First-principles data

When K<sub>5</sub>Na in P6<sub>3</sub>/mmc is calculated with r²SCAN, the magnetization M is 0.00 μ_B/atom.

We ran r²SCAN on Cs<sub>2</sub>PtAs<sub>2</sub> in Cmcm and found that its formation enthalpy is -0.43 eV per atom.